crystal  space group  functional  remark  result
Mn2Ga2Sn  C2/m  r2SCAN  -  elastic constant (C44) 33.1 GPa; elastic constant (C55) 11.1 GPa; elastic constant (C66) 40.0 GPa; elastic constant (C15) 4.5 GPa; elastic constant (C25) -12.4 GPa; elastic constant (C35) 0.0 GPa
hexagonal Re (10-10) on an orthorhombic MgTe$_{2}$O$_{5}$ (010) substrate  -  r2SCAN+rVV10  this method failed a lab check: work of separation  work of separation 2.42 J/m²
HgTlAlSeTe3  P1  PET-OMAD-S (machine-learned potential)  -  lowest optical phonon at the zone centre (negative if imaginary) 34.82 cm⁻¹
C$_{9}$H$_{11}$FN$_{2}$O$_{5}$  No. 4  r2SCAN+rVV10  -  volume 9 Å³ per atom